r²SCAN predicts that Ni3InAs (Pmmn, No. 59) has an occupation n_4s per As atom of 1.7, an arsenic 4s band centre (filled states only, Fermi level at zero) of -12.40 eV, an occupation n_4p per As atom of 3.7 and an arsenic 4p band centre (filled states only, Fermi level at zero) of -5.22 eV.
r2SCAN+rVV10 predicts that AgHgSI (P212121, No. 19) has an elastic modulus c44 of 6.3 GPa, an elastic modulus c55 of 3.7 GPa and an elastic modulus c66 of 7.0 GPa.